Computed values

| Formula | Symmetry | System | Functional | Remark | Result |
|---|---|---|---|---|---|
| Ag<sub>2</sub>HfSeO<sub>6</sub> | Fm-3m, no. 225 | - | DFT (r2SCAN) | doubtful: two programs disagree under PBEsol | hole mass (harmonic mean over directions) 2.891 m_e |
| Mg<sub>3</sub>ZnSn<sub>2</sub>O<sub>8</sub> | R-3m, no. 166 | - | r2SCAN+D3(BJ) | doubtful | hole mass (harmonic mean over directions) 1.918 m_e |
| GeBi<sub>2</sub>Te<sub>4</sub> | R-3m, no. 166 | -3.6% strain applied along the [11-20] axis | mBJ | - | hole mass (harmonic mean over directions) 0.208 m_e |
| xenon | Im-3m, no. 229 | - | SCAN | doubtful | hole mass (harmonic mean over directions) 2.087 m_e |
| mercury(II) cyanamide | R-3m, no. 166 | - | mBJ | doubtful | hole mass (harmonic mean over directions) 0.774 m_e |
| InAl<sub>2</sub>GaSb<sub>4</sub> | I-4, no. 82 | - | DFT (PBEsol) | - | hole mass (harmonic mean over directions) 0.100 m_e; shear modulus (Hill average) 27.17 GPa; Young's modulus (Hill average) 69.08 GPa; highest zone-centre vibration of the computed cell 317.6 cm⁻¹; energy of mixing from InAl3Sb4 and InGa3Sb4 in the I-42m structure 2.711 meV/atom; Poisson's ratio (Hill average) 0.271 |
| RbBiTe<sub>2</sub> | R-3m, no. 166 | - | mBJ | doubtful | hole mass (harmonic mean over directions) 1.097 m_e |
| magnesium acetylide | P4<sub>2</sub>/mnm, no. 136 | - | rSCAN | doubtful | hole mass (harmonic mean over directions) 1.426 m_e |